Computed values

Calculations on BaAlF5 (P212121) with r2SCAN meta-GGA yield a Kurtz–Perry effective second-harmonic generation coefficient d<sub>KP</sub> of 0.11 pm/V, a largest nonlinear optical coefficient d with fundamental and second harmonic polarised in the same direction of 0.16 pm/V and a Miller's ratio of 0.065 pm/V.
With r2SCAN meta-GGA, we obtain for the tetragonal Pt<sub>4</sub>BeS<sub>5</sub> (1 0 5) surface (No. 119) (remark: may be polar) an E<sub>surf</sub> of 0.99 J/m^2.